First-principles data

- Ba-In-Ga compound BaInGa$_3$ in I4mm: DFT-r2SCAN unscreened Drude plasma frequency ħω_p 4.94 eV, smallest eigenvalue of the unscreened plasma frequency tensor 3.62 eV, energy of the lowest plasmon mode 11.43 eV, −ε′/ε″ (633 nm) 0.09, opaque-surface solar absorptance α$_{sol}$ 38 %, T$_{vis}$ of a 10 nm film 19 %
- Ru-Rh-Pt compound RuRh$_5$Pt$_2$ in I4/mmm: DFT-r2SCAN unscreened Drude plasma frequency ħω_p 6.99 eV, smallest eigenvalue of the unscreened plasma frequency tensor 6.12 eV, energy of the lowest plasmon mode 8.87 eV, −ε′/ε″ (633 nm) 1.0, opaque-surface solar absorptance α$_{sol}$ 17 %, T$_{vis}$ of a 10 nm film 10 %